Formula	Space group	Functional	Reflectivity (450 nm) [%]	Reflectivity (550 nm) [%]	Reflectivity (633 nm) [%]	Reflectivity (650 nm) [%]
HfRu<sub>5</sub>Si<sub>2</sub>Zr<sub>2</sub>	P4/mbm	DFT-r2SCAN	51	53	54	54
Ba<sub>2</sub>CuSb<sub>3</sub>	Fmmm	r2SCAN+rVV10	45	44	46	46
Bi<sub>2</sub>SbTe	R-3m	r2SCAN+rVV10	90	89	88	88
AlCu<sub>2</sub>PdSc<sub>4</sub>	R-3m	DFT-r2SCAN	42	44	47	48
BaPt<sub>2</sub>Zn<sub>5</sub>	Immm	DFT-r2SCAN	55	69	70	69
AgAuMgSr	R3m	DFT-r2SCAN	63	69	69	69
As<sub>4</sub>ScY<sub>3</sub>	Cmmm	DFT-r2SCAN	37	38	39	39
AlCaLiSi<sub>2</sub>	I-4m2	DFT-r2SCAN	51	48	47	46
Co<sub>3</sub>InS<sub>2</sub>Sn	R-3m	DFT-r2SCAN	41	41	43	44
AuCuHf	I4mm	DFT-r2SCAN	50	51	47	47
YMoGe	Pnma	DFT-r2SCAN	48	50	52	52
BiSe<sub>3</sub>Sn<sub>2</sub>Y<sub>6</sub>	C2/m	r2SCAN+rVV10	38	38	37	37
AuTc<sub>2</sub>Zr<sub>3</sub>	P4/mmm	DFT-r2SCAN	54	51	52	52
PdPt<sub>6</sub>Zn	P4/mmm	DFT-r2SCAN	65	72	76	76
CrHfZn<sub>4</sub>	F-43m	DFT-r2SCAN	54	55	55	54
MgZrPtCu	F-43m	DFT-r2SCAN	43	45	43	41
C<sub>3</sub>Mo<sub>2</sub>Ta<sub>2</sub>	C2/m	DFT-r2SCAN	49	54	56	56
Zr3Te	P21/m	DFT-r2SCAN	50	51	53	53
MoNb<sub>2</sub>Ru	P4/mmm	DFT-r2SCAN	58	64	68	69
Cu<sub>2</sub>HfZn<sub>2</sub>	Pmmn	DFT-r2SCAN	43	52	59	60
Ni4ZnSi	C2/m	DFT-r2SCAN	45	55	60	61
C<sub>2</sub>HfSb<sub>2</sub>Ti<sub>3</sub>	P3m1	DFT-r2SCAN	40	52	58	57
Y6Rh5Au	Cmmm	DFT-r2SCAN	36	42	56	58
PdPtZn<sub>3</sub>	Cmcm	DFT-r2SCAN	54	62	67	68
As<sub>3</sub>La<sub>8</sub>Se<sub>4</sub>Te	R-3m	r2SCAN+rVV10	25	22	13	11
hexagonal close-packed Pb	-	DFT-r2SCAN	79	72	69	68
MoRh4Pt4	P1	DFT-r2SCAN	73	76	77	77
Ag<sub>6</sub>Au<sub>5</sub>	C2/m	DFT-r2SCAN	49	75	84	85
CoSi<sub>2</sub>Zr	Immm	DFT-r2SCAN	47	48	47	46
Ag<sub>2</sub>Au<sub>3</sub>F<sub>6</sub>	R-3c	DFT-r2SCAN	19	16	13	12
LaPtGeSi2	I4mm	DFT-r2SCAN	54	55	54	54
MoNi<sub>2</sub>Pt	Pnma	DFT-r2SCAN	66	65	65	65